First-principles data

We ran HSE06 hybrid DFT on a random alloy of Y0.667Sc5.333WO12 (R-3, no. 148) and found that its calculated VBM–CBM gap is 4.68 eV. We ran HSE06 hybrid DFT on BaPr2MnS5 (I4/mcm, no. 140) (remark: 4f levels left out) and found that its calculated VBM–CBM gap is 2.11 eV. When α-ZrNI (Pmmn) is calculated with HSE06 hybrid DFT, the calculated VBM–CBM gap is 2.19 eV. When TiCoCuGa (F-43m, no. 216) (at 4 GPa) is calculated with HSE06 hybrid DFT, the calculated VBM–CBM gap is 0.00 eV. When NaMnVO4 (Cmcm, no. 63) is calculated with HSE06 hybrid DFT, the calculated VBM–CBM gap is 3.78 eV. When ZnGa3SnN5 (P21, no. 4) is calculated with HSE06 hybrid DFT, the calculated VBM–CBM gap is 2.23 eV. We ran HSE06 hybrid DFT on HgGa4As4Se (R3m, no. 160) and found that its calculated VBM–CBM gap is 0.90 eV. When Cu2CdGeTeS3 (Cm, no. 8) is calculated with HSE06 hybrid DFT, the calculated VBM–CBM gap is 1.26 eV. When La2Ni3PtP4 (P-4m2, no. 115) is calculated with HSE06 hybrid DFT, the calculated VBM–CBM gap is 0.00 eV. We ran TASK on ordered Mg0.2Cd0.8S (I-4, no. 82) and found that its calculated VBM–CBM gap is 3.10 eV. When Nb4Se3S5 (Cm) is calculated with HSE12, the calculated VBM–CBM gap is 0.00 eV. When Mg5Ag6In (Immm, no. 71) is calculated with HISS, the calculated VBM–CBM gap is 0.00 eV. We ran r2SCAN meta-GGA on La2Pt4Zn3Ga (P-4m2, no. 115) and found that its calculated VBM–CBM gap is 0.00 eV. When SrYAlTiO6 (P21, no. 4) is calculated with HSE06 hybrid DFT, the calculated VBM–CBM gap is 3.60 eV. When rhombohedral Al4C3 (R-3m, no. 166) (+0.75% equibiaxial strain in (11-20)) is calculated with DFT-LDA, the calculated VBM–CBM gap is 1.24 eV. Measurements on unstrained Al4C3 (R-3m) find a band gap of 3.0 eV (approximate value). We ran HSE06 hybrid DFT on CaHoCuSe3 (Cmcm) (remark: 4f levels left out) and found that its calculated VBM–CBM gap is 1.82 eV. When Ac2CuO4 (I4/mmm, no. 139) is calculated with HSE06 hybrid DFT, the calculated VBM–CBM gap is 3.18 eV. We ran r2SCAN meta-GGA on Zr2TeO6 (P21/c, no. 14) and found that its calculated VBM–CBM gap is 3.64 eV. We ran HSE06 hybrid DFT on TaOF3 (Cmcm, no. 63) and found that its calculated VBM–CBM gap is 4.85 eV. We ran HSE06 hybrid DFT on C13H13FO4S (P-1, no. 2) and found that its calculated VBM–CBM gap is 4.45 eV. We ran HSE06 hybrid DFT on ZnAl6SnN8 (P-42m) and found that its calculated VBM–CBM gap is 3.24 eV. When Rb2NpF8 (I4/mmm) is calculated with HSE06 hybrid DFT, the calculated VBM–CBM gap is 3.26 eV. When ordered Hg0.25Zn0.75S (P-43m, no. 215) is calculated with r2SCAN meta-GGA, the calculated VBM–CBM gap is 1.73 eV. We ran HSE06 hybrid DFT on InAl3P2SbAs (Amm2, no. 38) (at 6 GPa) and found that its calculated VBM–CBM gap is 0.32 eV. When Mg2Hg4SeS5 (Cm) is calculated with HSE06 hybrid DFT, the calculated VBM–CBM gap is 1.59 eV. When K2ZrAs2S6 (P-3, no. 147) is calculated with r2SCAN+rVV10, the calculated VBM–CBM gap is 2.00 eV. When Ir3AgCu2 (P3m1) (+1% biaxial strain in the (10-10) plane) is calculated with DFT (PBEsol), the calculated VBM–CBM gap is 0.00 eV. We ran HSE06 hybrid DFT on MnSiO3 (C2/c, no. 15) and found that its calculated VBM–CBM gap is 4.23 eV. We ran HSE06 hybrid DFT on YAlSe3 (Cm) and found that its calculated VBM–CBM gap is 2.03 eV. We ran GW (G0W0 from r2SCAN) on ordered Sn0.75Ge0.25O2 (P-4m2, no. 115) (+1% equibiaxial strain in (110)) and found that its calculated VBM–CBM gap is 2.97 eV. When C16H11MnN4O3 (P-1, no. 2) is calculated with HSE06 hybrid DFT, the calculated VBM–CBM gap is 3.45 eV. When NaCuTe2Se4 (I-42m, no. 121) is calculated with r2SCAN+rVV10, the calculated VBM–CBM gap is 0.00 eV.